Simulation summary

compound & symmetry & method & result \\
\hline
In3AlP4 & Pmm2 & DFT (r2SCAN) & cell volume V 194.5 Å³; number of formula units Z 1; volume per atom 24.31 Å³ \\
trigonal BaSr & P-3m1 & PET-OMAD-S (machine-learned potential) & unit cell volume 220.0 Å³; number of formula units Z 2; volume per atom 55.01 Å³ \\
D03 Fe3Ga & Fm-3m & DFT-PBEsol & volume of the conventional unit cell 184.9 Å³; number of formula units Z 4 \\
monoclinic Na2HgSiS3Se & Cm & DFT (r2SCAN) & unit cell volume 374.6 Å³; number of atoms in the cell 16; volume per atom 23.41 Å³ \\